DFT results

We ran DFT-r2SCAN on Y6P3SeS2 (C2/m) and found that its elastic stiffness C46 is -9.6 GPa.

We ran r²SCAN+U+rVV10 on KV2Br8 (C2/m) and found that its potassium 3p occupation number per atom is 6.0, its band center ε_3p − EF of occupied K states is -13.24 eV, its vanadium 3d occupation number per atom is 3.5, its band center ε_3d − EF of occupied V states is -2.42 eV, its bromine 4p occupation number per atom is 5.4 and its band center ε_4p − EF of occupied Br states is -2.52 eV.

We ran OFR2 on RuRhZnSn (F-43m) and found that its cell volume per atom is 14.7 A^3/atom.

When TlICl4 (I4/mcm) is calculated with DFT-HSE06, the theoretical minimum direct band gap is 2.78 eV.